| Crystal | Space group | Method | Remark | Result | lab value |
|---|---|---|---|---|---|
| Nb$_2$Ni$_3$P$_4$ | P$\bar{3}$m1 | r2SCAN+rVV10 | - | crystal density 6.51 g/cm³; energy relative to competing phases 37 meV per atom; E$_{coh}$ per atom 5.48 eV atom⁻¹; DOS(E$_F$) 0.57 per eV per atom | - |
| ZrRu2O7 | P21/c | r2SCAN+rVV10 | - | crystal density 6.18 g/cm³; energy relative to competing phases 36 meV per atom; E$_{coh}$ per atom 5.79 eV atom⁻¹ | - |
| SrPbF$_6$ | R$\bar{3}$ | r²SCAN | - | crystal density 6.266 g/cm³; mean nearest-neighbour distance 2.154 Å; lattice parameter a 7.171 Å; unit-cell parameter c 7.298 Å; mean bond length between the Sr site and its 12 nearest neighbours 2.729 Å | - |
| Hf$_{0.67}$Si$_{0.27}$Al$_{0.06}$O$_{1.97}$ glass | - | r2SCAN+rVV10 | a learned potential made the glass | mass per unit volume 7.179 g/cm³; Young's modulus E 123.814 GPa; average coordination number of the cations 5.605; mean bond distance 2.000 Å; formation energy per atom -3.463 eV atom⁻¹ | - |
| HfNbSe$_2$Te$_2$ | Cm | r2SCAN+D3(BJ) | - | crystal density 7.259 g/cm³; mean nearest-neighbour distance 2.686 Å; lattice parameter a 14.45 Å; b-axis lattice constant 3.702 Å; unit-cell parameter c 6.445 Å; cell angle beta (conventional cell) 114.8 degrees | - |
| Se$_{0.77}$Si$_{0.23}$ glass | - | r2SCAN+rVV10 | a learned potential made the glass | mass per unit volume 3.573 g/cm³; Young's modulus E 11.114 GPa; mean coordination number ⟨r⟩ 2.463; mean bond distance 2.306 Å; formation energy per atom -0.253 eV atom⁻¹ | - |
| Co$_2$Pt$_6$Cu$_5$Ni$_3$ | C2 | r²SCAN | - | crystal density 14.38 g/cm³; mean nearest-neighbour distance 2.575 Å; lattice parameter a 5.219 Å; b-axis lattice constant 15.12 Å; unit-cell parameter c 5.217 Å; cell angle beta (conventional cell) 91.30 degrees | - |
| Mg$_{0.44}$Si$_{0.38}$Al$_{0.18}$O$_{1.47}$ glass | - | a learned potential | - | density (d) 2.678 g/cm³; atomic number density ρ$_0$ 80.083 atoms/nm³; average coordination number of the cations 4.395 | - |
| Ni$_{0.76}$P$_{0.14}$Ta$_{0.1}$ glass | - | r²SCAN | a learned potential made the glass | mass per unit volume 9.779 g/cm³; formation energy per atom -0.252 eV atom⁻¹ | - |
| Ag$_4$P$_3$ | P$\bar{1}$ | r2SCAN+rVV10 | - | crystal density 6.92 g/cm³; energy relative to competing phases 38 meV per atom; E$_{coh}$ per atom 3.32 eV atom⁻¹; DOS(E$_F$) 0.14 per eV per atom | - |
| Na2TeO4 | Pbcn | r²SCAN | - | crystal density 4.34 g/cm³; energy relative to competing phases -22 meV per atom; E$_{coh}$ per atom 3.81 eV atom⁻¹ | density 4.28 g/cm³ (orthorhombic, measured density) |
| La$_3$Ta$_2$N$_6$ | I4/mmm | r²SCAN | - | crystal density 8.57 g/cm³; energy relative to competing phases -150 meV per atom; E$_{coh}$ per atom 6.77 eV atom⁻¹; DOS(E$_F$) 0.16 per eV per atom | - |
| Tl$_3$(CO$_3$)F | P6$_3$/m | r²SCAN | - | crystal density 7.82 g/cm³ | - |
| Os$_3$Ga$_2$Sb$_5$ | I$\bar{4}$3m | r2SCAN+rVV10 | - | crystal density 11.24 g/cm³; energy relative to competing phases 60 meV per atom; E$_{coh}$ per atom 4.64 eV atom⁻¹ | - |
| Ag3ICl2Br6 | C2/m | r²SCAN | - | crystal density 4.698 g/cm³; mean nearest-neighbour distance 2.612 Å; lattice parameter a 7.442 Å; b-axis lattice constant 12.33 Å; unit-cell parameter c 7.731 Å; cell angle beta (conventional cell) 94.28 degrees | - |
| K$_2$TlBi$_2$F$_{10}$ | P2$_1$/c | r²SCAN | - | crystal density 5.88 g/cm³; energy relative to competing phases 28 meV per atom; E$_{coh}$ per atom 3.76 eV atom⁻¹ | - |
| RbC9 | P63/mmc | r²SCAN | - | crystal density 2.39 g/cm³; energy relative to competing phases 15 meV per atom; E$_{coh}$ per atom 6.97 eV atom⁻¹; DOS(E$_F$) 0.26 per eV per atom | - |